We ran r2SCAN on Sc2CoRh [P4/mmm] and found that its main component Vzz of the EFG tensor at Sc is -1.14 ×10²¹ V/m², its Sc-site field-gradient asymmetry parameter is 0.67, its abs(CQ) for Sc is 6.08 MHz, its highest ν_NQR(Sc) is 1.24 MHz, its main component Vzz of the EFG tensor at Co is -0.37 ×10²¹ V/m² and its Co-site field-gradient asymmetry parameter is 0.00. When Fr2NbTe3O12 [R-3m] is calculated with r2SCAN, the density of states at the Fermi level with spin-orbit coupling is 0.18 per eV per atom. We ran PBEsol+DMFT at 600 K with a fixed double counting on Co2Si [I4/mcm] (double counting: fixed, bands: pbesol, kelvin: 600) and found that its magnetic-ion character at the poorer band edge in DMFT, set to 0 if gapless or if a wide band determines the gap is 0.00 %. When Rb2CdF2I2 [I4/mmm] (-1% biaxial strain in the (001) plane) is calculated with r2SCAN, the lattice parameter a is 4.767 Å, the unit-cell parameter c is 17.49 Å, the theoretical density is 4.805 g/cc, the average nearest-neighbor distance ⟨dNN⟩ is 2.698 Å, the d_min(Rb–first shell) is 2.997 Å and the first-shell Rb bond distance (max.) is 2.997 Å.